Tl2In2TeSe3 (space group Fmm2) was studied in r²SCAN+rVV10, where its cell volume V equals 934.7 Å³ and its number of formula units Z equals 4.